{"formula": "Mg15Ca", "sg": "P-6m2", "xc": "r2SCAN", "K0 [GPa]": 37}
{"formula": "AuCs2HI6", "sg": "I4/mmm", "xc": "r²SCAN+rVV10", "energy above the hull (EAH) [meV/atom]": 6, "atomisation energy per atom [eV per atom]": 2.43, "density [g/cm³]": 5.18, "formation energy with SOC [eV per atom]": -0.777}
{"formula": "HgAg2OCl2", "sg": "Cmc21", "xc": "r²SCAN + spin-orbit coupling", "spin-orbit-induced spin splitting in the valence band [meV]": 58, "α (VB spin splitting) [eV Å]": 0.34, "conduction band spin-splitting energy [meV]": 0.00}
{"formula": "Nb3B4(001) (Immm) covered by LaMg2(111) (Fd-3m)", "xc": "r²SCAN+rVV10", "separation work [J m-2]": 2.80, "shortest interatomic distance across the interface [Å]": 2.83, "contact potential [eV]": -0.933}
{"formula": "CsHPO3F", "sg": "P-1", "xc": "r2SCAN", "energy above the hull (EAH) [meV/atom]": 0.0, "atomisation energy per atom [eV per atom]": 4.55, "density [g/cm³]": 3.38}
{"formula": "Hf2MgK2Te6", "sg": "C2/m", "xc": "r²SCAN+rVV10", "VBM-referenced center of mass of the occupied Te 5p partial DOS [eV]": -2.34}
{"formula": "Si2MoVN4", "sg": "P3m1", "xc": "r2SCAN", "lowest ω_opt(Γ) (< 0 if imaginary) [cm⁻¹]": -57.15}
{"formula": "ZrBaN2", "sg": "P4/nmm", "xc": "r2SCAN", "specific heat c at T = 300 K [kJ/(kg K)]": 0.324}
{"formula": "LiTlIrF6", "sg": "C2/c", "xc": "r2SCAN", "energy above the hull (EAH) [meV/atom]": 32, "atomisation energy per atom [eV per atom]": 3.90, "density [g/cm³]": 5.86, "formation energy with SOC [eV per atom]": -2.119}
{"formula": "AlNb4C3 MAX phase", "case": "dilute solid solution of tantalum", "xc": "r2SCAN", "remark": "it replaces Nb; with a chemical potential of -0.44 eV for the replaced atom", "ΔH_sol (elemental solute reference) [eV]": -0.56}
{"formula": "Pb3B3O10N", "sg": "Pnma", "case": "single point on the r2SCAN geometry", "xc": "LC-ωPBE", "calculated energy gap [eV]": 9.59}
{"formula": "MnPO3F·2H2O", "sg": "P-1", "xc": "r²SCAN+U+rVV10", "average electron effective mass [mₑ]": 0.49}